crystal, symmetry, theory, result
Cd6S3SeTe2, C2/m, r²SCAN, volume of the unit cell (Z = 2) 559.9 Å³; volume per atom 23.33 Å³
Cs2NiH4, I4/mmm, r²SCAN, volume of the unit cell 323.4 Å³; number of atoms in the cell 14; volume per atom 23.10 Å³
BeSiB, F-43m, r2SCAN+SOC, volume of the unit cell (Z = 4) 117.4 Å³
Ta2W, I4/mmm, LDA+SOC, volume of the unit cell (Z = 2) 99.55 Å³
KBiTe2, R-3m, MACE-MPA-0 (machine-learned potential), "volume of the unit cell (hexagonal axes, Z = 3) 454.1 Å³"
ScTlS2, R-3m, PET-MAD-S 1.6 (machine-learned potential), "volume of the unit cell (hexagonal axes, Z = 3) 281.2 Å³"
CsCaNpBr6, P-31c, r2SCAN+U, volume of the unit cell 789.8 Å³; number of atoms in the cell 18
orthorhombic InS, -, HSE06+D3, volume of the unit cell (Z = 4) 181.4 Å³